r2SCAN run on U2Ir2Sn in P4/mbm, tetragonal (remark: doubtful) finished: unit cell volume (10 atoms) = 212.1 Å³
r2SCAN+D4 run on Li4Ag2PoTe2 in P-3m1, trigonal finished: unit cell volume (Z = 1) = 219.1 Å³
PBE run on PbTiO3 in P4mm, tetragonal (remark: doubtful: it relaxed to a cell whose proportions differ from the given one's by over 8%) finished: unit cell volume = 70.48 Å³, number of formula units Z = 1
r2SCAN+rVV10 run on CoTaTe2 in P3m1, trigonal finished: unit cell volume = 94.64 Å³, number of formula units Z = 1
r2SCAN run on Mo5As4 in I4/m, tetragonal finished: unit cell volume (Z = 2) = 305.1 Å³
PBEsol run on ScLuAl2O6 in P-3m1 finished: unit cell volume = 107.1 Å³, number of formula units Z = 1, volume per atom = 10.71 Å³
r2SCAN run on Ir5Pd in Cmmm finished: unit cell volume (12 atoms) = 172.7 Å³
OFR2 run on Nb3ZrBi2P2 in P3m1, trigonal finished: unit cell volume (Z = 1) = 159.1 Å³
r2SCAN+U run on LaSm3Fe4O12 in Pm, monoclinic finished: unit cell volume = 236.6 Å³, number of atoms in the cell = 20
r2SCAN run on Pd2ZrS4 in I41/a, tetragonal finished: unit cell volume (Z = 4) = 506.2 Å³
HSE06 run on TiAuZn in P4mm finished: unit cell volume = 97.28 Å³, number of atoms in the cell = 6, volume per atom = 16.21 Å³
r2SCAN+rVV10 run on WSb2Se5 in P1, triclinic finished: unit cell volume = 2148 Å³, number of formula units Z = 10